Simulation summary

According to r²SCAN, MnRh3S4 (space group P-43m) (remark: With all its spins parallel, the crystal lies 6.3 meV per spin above this order in r2SCAN, which is far less than in the model. So its spins don't follow the model, and none of these values can be relied on) has a ⟨μ$_{spin}$(Mn)⟩ including induced moments of 1.49 μB.
According to r2SCAN+rVV10, GdKTeSe (space group R3m, No. 160) has a ⟨μ$_{spin}$(Gd)⟩ including induced moments of 7 μB.
According to r2SCAN+U, MoTl$_{2}$KF$_{6}$ (space group Fm$\bar{3}$m, No. 225) has a ⟨μ$_{spin}$(Mo)⟩ including induced moments of 3 μB.
According to r2SCAN+U+rVV10, KTl2TiCl6 (space group P-1) has a ⟨μ$_{spin}$(Ti)⟩ including induced moments of 1 μB.
At the r2SCAN+U+rVV10 level, VRb$_{2}$Cl$_{4}$F (space group P4/mmm, No. 123) shows a ⟨μ$_{spin}$(V)⟩ including induced moments of 2 μB.
According to r²SCAN, FeScP (space group Pnma, No. 62) has a ⟨μ$_{spin}$(Fe)⟩ including induced moments of 2.01 μB.
According to r²SCAN, PdHg$_{2}$Cs$_{3}$F$_{9}$ (space group P$\bar{3}$m1, No. 164) has a ⟨μ$_{spin}$(Pd)⟩ including induced moments of 2 μB.
At the r²SCAN level, IrZrBiO$_{6}$ (space group P$\bar{3}$1c, No. 163) shows a ⟨μ$_{spin}$(Ir)⟩ including induced moments of 1.98 μB.
According to r²SCAN, Cr$_{3}$P (space group Pm$\bar{3}$n, No. 223) (remark: With all its spins parallel, the crystal lies 0.16 meV per spin above this order in r2SCAN, which is far less than in the model. So its spins don't follow the model, and none of these values can be relied on) has a ⟨μ$_{spin}$(Cr)⟩ including induced moments of 0.28 μB.
At the r²SCAN level, BaMnO2Se (space group Cmcm) shows a ⟨μ$_{spin}$(Mn)⟩ including induced moments of 3 μB.
According to r2SCAN+U, CrAl$_{2}$AcO$_{6}$ (space group C2/c, No. 15) has a ⟨μ$_{spin}$(Cr)⟩ including induced moments of 3 μB.
At the r²SCAN level, Sn$_{2}$Cr$_{3}$V$_{3}$ (space group R32, No. 155) shows a ⟨μ$_{spin}$(V)⟩ including induced moments of 2.44 μB and a ⟨μ$_{spin}$(Cr)⟩ including induced moments of 3.2 μB.
At the r2SCAN+U level, MnSeO$_{4}$ (manganese(II) selenate) (space group Pnma, No. 62) shows a ⟨μ$_{spin}$(Mn)⟩ including induced moments of 5 μB.